Simulation summary

We ran r2SCAN on Mn6Co5Ge (Cmmm, no. 65) and found that its formation energy is -0.2 eV per atom.
When CuTlSe2 (P-4m2, no. 115) is calculated with BEEF-vdW (remark: without LO-TO splitting), the top zone-centre optical mode is 157 1/cm.
We ran rVV10 on Hg2SbPO4I2 (Pm, no. 6) and found that its directionally averaged hole effective mass (harmonic mean) is 3.053 m_0 and its max. Γ phonon freq. (computed cell) is 756.1 1/cm.
We ran r2SCAN on Li4CuZnGa2 (P-4m2, no. 115) and found that its formation energy is -0.3 eV per atom.